Computed values

With hybrid DFT (HSE06), we obtain for tetragonal LaCuBi2 (space group P4/nmm, No. 129) a volume of 26.7 Å³ per atom.